[r2SCAN+rVV10 shifted to the HSE06 gap] Cs4IrO4 (space group I4/m): refractive index at 589 nm (E ⊥ c) = 2.13, refractive index n in the crystallographic c direction at λ = 589 nm = 1.92
[r2SCAN shifted to the HSE06 gap] Nb2Ir2GaSb (space group I-42d): refractive index at 589 nm (E ⊥ c) = 5.86, refractive index n in the crystallographic c direction at λ = 589 nm = 5.69
[r2SCAN+rVV10 shifted to the HSE06 gap] FrAu3Se2 (space group P-3m1): refractive index at 589 nm (E ⊥ c) = 2.80, refractive index n in the crystallographic c direction at λ = 589 nm = 2.62
[r2SCAN+rVV10 shifted to the HSE06 gap] Tl3Ce2YS6 (space group C2/m): refractive index along the a axis at 589 nm = 2.44, index of refraction along b at a wavelength of 589 nm = 2.44, refractive index along c* at a wavelength of 589 nm = 2.46
[r2SCAN+rVV10 shifted to the HSE06 gap] PbLaInCl6 (space group P-31c): refractive index at 589 nm (E ⊥ c) = 1.95, refractive index n in the crystallographic c direction at λ = 589 nm = 1.89
[r2SCAN shifted to the HSE06 gap] CuHg2AlS4 (space group I-4): refractive index at 589 nm (E ⊥ c) = 2.88, refractive index n in the crystallographic c direction at λ = 589 nm = 2.79
[r2SCAN+rVV10 shifted to the HSE06 gap] Cs3Tl3CaCl8 (space group R-3m): refractive index at 589 nm (E ⊥ c) = 1.76, refractive index n in the crystallographic c direction at λ = 589 nm = 1.75
[r2SCAN shifted to the HSE06 gap] SrNi2S3 (space group P4_12_12): refractive index at 589 nm (E ⊥ c) = 2.78, refractive index n in the crystallographic c direction at λ = 589 nm = 3.28